DFT results

When TaAu5 (C2/m) is calculated with EAM (force field) (remark: doubtful: it relaxed to a cell whose proportions differ from the given one's by over 8%), the unit cell volume (Z = 2) is 209.4 Å³.